First-principles data

* Co3 Ga9 Gd2 (space group Cmcm): r²SCAN+DMFT at 600 K with a fixed double counting (remark: with mostly assumed scattering) paramagnetic DMFT electronic thermal conductivity at 600 K 17.8 W/m-K